First-principles data

At the rev-vdW-DF2 level, CaTiBr6 (C2) shows a total magnetic moment of 0.00 μB/formula unit. At the LDA level, Ac2Pd6Si (Pmmn) shows a total magnetic moment of 0.00 μB/formula unit. According to r2SCAN+U, K18Ni10Sn11O40 (P1) (remark: the magnetic order is undecided) has a total magnetic moment of 20.00 μB/formula unit. According to r2SCAN+rVV10, HfNb3S2 (Pmma) has a total magnetic moment of 0.00 μB/formula unit. At the r2SCAN+U+rVV10 level, Cs3Fe2Cl9 (C2/m) shows a total magnetic moment of 0.00 μB/formula unit. According to r²SCAN, Li6MnO4 (P6_3mc) (remark: another spin order may be lower) has a total magnetic moment of 5.00 μB/formula unit. At the r²SCAN level, KHg3 (Pm-3m) shows a total magnetic moment of 0.00 μB/formula unit. According to GGA-PBEsol, V2Mn2C3 (R-3m) has a total magnetic moment of 0.00 μB/formula unit. At the vdW-DF level, Co2PtNi (Pmma) shows a total magnetic moment of 4.30 μB/formula unit. At the r²SCAN level, Ti4Ag3Au3 (Cmmm) (remark: another spin order may be lower) shows a total magnetic moment of 3.81 μB/formula unit. At the r2SCAN+U level, Na2UF6 (P-3) shows a total magnetic moment of 0.00 μB/formula unit. At the GGA-PBE level, NiMnF6 (R-3) shows a total magnetic moment of 0.00 μB/formula unit. At the r²SCAN level, 1T-chromium ditelluride (P-3m1) shows a total magnetic moment of 2.58 μB/formula unit. At the r2SCAN+U level, CaTi2O4 (Cmcm) shows a total magnetic moment of 0.00 μB/formula unit. According to HSE06, Ag16PbBe8Ge7O32 (I-4) has a total magnetic moment of 0.00 μB/formula unit. At the r2SCAN+rVV10 level, β-silver(I) molybdate shows a total magnetic moment of 0.00 μB/formula unit. According to r²SCAN, Mn5Ge3 (P63/mcm) has a total magnetic moment of 15.35 μB/formula unit. According to r²SCAN, Sr2NiH5 (Pmn2_1) has a total magnetic moment of 0.00 μB/formula unit. According to r²SCAN, EuAl3B (Pm-3m) has a total magnetic moment of 0.00 μB/formula unit. At the r2SCAN+rVV10 level, CuScBiCrO6 (Cm) (remark: another spin order may be lower) shows a total magnetic moment of 3.0 μB/formula unit. According to HSEsol, In2CuMnS4 (Amm2) (remark: another spin order may be lower) has a total magnetic moment of 4.27 μB/formula unit. According to r²SCAN, LaSbS3 (P212121) has a total magnetic moment of 0.00 μB/formula unit. According to HSE06, (NH4)6Rb3TlMg9RuF30 (P1) has a total magnetic moment of 0.00 μB/formula unit. According to r2SCAN+rVV10, K2PtTe2 (Immm) has a total magnetic moment of 0.00 μB/formula unit. According to GGA-PBEsol, DyNiSb (F-43m) (remark: other calculations of this phase find no net moment) has a total magnetic moment of 4.95 μB/formula unit. According to r²SCAN, W2Co3Ir3 (Pm) has a total magnetic moment of 0.00 μB/formula unit. According to r²SCAN, BaZrN2 (P4/nmm) has a total magnetic moment of 0.00 μB/formula unit. According to r²SCAN, TaMnB4 (Pmmm) has a total magnetic moment of 0.00 μB/formula unit. At the r²SCAN level, IrPd2Pb6 (I4/mcm) shows a total magnetic moment of 0.00 μB/formula unit. According to GGA-PBE, ZrFeH2 (Cmmm) (remark: another spin order may be lower) has a total magnetic moment of 0.53 μB/formula unit. At the r2SCAN+rVV10 level, K7Nb4Se12 (P-62m) (remark: the magnetic order is undecided) shows a total magnetic moment of 3.00 μB/formula unit. At the GGA-PBE level, MgV2O6 (magnesium metavanadate) (C2/m) shows a total magnetic moment of 0.00 μB/formula unit.